First-principles data

We ran r²SCAN+rVV10 on Fr2CuNbS4 (space group Fddd) and found that its average Fr Bader charge is 0.84 e, its average Cu Bader charge is 0.47 e, its average Nb Bader charge is 1.86 e and its average S Bader charge is -1.00 e.
When BaLaAu2Sb2 (space group P63/mmc) is calculated with r²SCAN+rVV10, the average Ba Bader charge is 1.32 e, the average La Bader charge is 1.67 e, the average Au Bader charge is -0.96 e and the average Sb Bader charge is -0.54 e.
When KTi5Se8 (space group C2/m) is calculated with r²SCAN, the average K Bader charge is 0.84 e, the average Ti Bader charge is 1.59 e and the average Se Bader charge is -1.10 e.
When MgNiMoO(PO4)2 (space group Pnma) is calculated with r²SCAN+U, the average Mg Bader charge is 1.81 e, the average Ni Bader charge is 1.39 e, the average Mo Bader charge is 2.41 e, the average P Bader charge is 3.89 e and the average O Bader charge is -1.49 e.
We ran r²SCAN on LiNiUS3 (space group P21/m) and found that its average Li Bader charge is 0.90 e, its average Ni Bader charge is 0.41 e, its average U Bader charge is 2.03 e and its average S Bader charge is -1.12 e.
When ordered Hf0.5Zr1.5Rh (space group P4mm) is calculated with r²SCAN, the average Hf Bader charge is 0.84 e and the average Rh Bader charge is -1.66 e.
When Cs2Pr2ZrSe6 (space group C2/m) is calculated with r²SCAN+rVV10, the average Cs Bader charge is 0.80 e, the average Pr Bader charge is 1.88 e, the average Zr Bader charge is 2.10 e and the average Se Bader charge is -1.24 e.
We ran r²SCAN on AcBS3 (space group Pna21) and found that its average Ac Bader charge is 2.14 e, its average B Bader charge is 1.76 e and its average S Bader charge is -1.30 e.
We ran r²SCAN+rVV10 on TlPbSnBr5 (space group C2/c) and found that its average Tl Bader charge is 0.72 e, its average Pb Bader charge is 1.20 e, its average Sn Bader charge is 1.16 e and its average Br Bader charge is -0.62 e.
We ran r²SCAN on YMgSn2 (space group I-42m) and found that its average Y Bader charge is 1.54 e, its average Mg Bader charge is 1.47 e and its average Sn Bader charge is -1.51 e.
We ran r²SCAN+rVV10 on Cs4PaO5 (space group I4) and found that its average Cs Bader charge is 0.82 e, its average Pa Bader charge is 2.81 e and its average O Bader charge is -1.22 e.
We ran r²SCAN on Mg5Ag6Au (space group Immm) and found that its average Mg Bader charge is 1.56 e, its average Ag Bader charge is -1.16 e and its average Au Bader charge is -0.85 e.
We ran r²SCAN+rVV10 on RePO3Cl6 (space group P21/c) and found that its average Re Bader charge is 2.70 e, its average P Bader charge is 3.25 e, its average O Bader charge is -0.95 e and its average Cl Bader charge is -0.52 e.
When Nd2NCl3 (space group Pbcn) is calculated with r²SCAN, the average Nd Bader charge is 2.04 e, the average N Bader charge is -1.73 e and the average Cl Bader charge is -0.79 e.
When K2Se5 (space group P212121) is calculated with r²SCAN+rVV10, the average K Bader charge is 0.82 e and the average Se Bader charge is -0.33 e.
When Ac2TcO5 (space group I4/m) is calculated with r²SCAN, the average Ac Bader charge is 2.31 e, the average Tc Bader charge is 1.77 e and the average O Bader charge is -1.28 e.